First-principles data

r2SCAN+U run on Tl2U3TaO12 (space group P-1) finished: unit-cell volume = 337.5 Å³, number of formula units Z = 1
r2SCAN+rVV10 run on C18H9BO3 (space group C2/c) finished: unit-cell volume (124 atoms) = 1164 Å³, volume per atom = 9.390 Å³
r2SCAN+rVV10 run on TbBr2Cl (space group C2/m) finished: unit-cell volume (Z = 4) = 537.9 Å³
HSE06 run on ZnSiO3 (space group R3c) finished: unit-cell volume (hexagonal axes, Z = 6) = 251.3 Å³
r2SCAN+rVV10 run on C9H5Cl3N2O (space group P21/c) finished: unit-cell volume (Z = 4) = 989.6 Å³
r²SCAN run on BaMg5Sn2 (space group Immm) finished: unit-cell volume (Z = 2) = 437.4 Å³, volume per atom = 27.34 Å³
r²SCAN run on SrAu5Al2As (space group Pmmn) finished: unit-cell volume (72 atoms) = 1410 Å³
r2SCAN+rVV10 run on YGaI (space group P-3m1) finished: unit-cell volume = 172.2 Å³, number of atoms in the cell = 6